First-principles data

formula & method & remark & E_c − E_F at the interface [eV] & E_F − E_v at the interface [eV] \\
\hline
ML GaS on a Zr(10-10) electrode & r2SCAN+rVV10 with HSE06 band edges & the sheet didn't stay whole; this method failed a lab check: a barrier's change between two contacts, against spectra & 1.664 & 1.61 \\